Crystal & Symmetry & Functional & Net moment [μB/atom] & experimental value \\
\hline
L12 FePt3 & Pm-3m, #221 & LAK & 1.3 & FePt3 (disordered, Fm-3m): saturation moment per atom 1 μB (disordered by plastic deformation, 24.9 at.% Fe) \\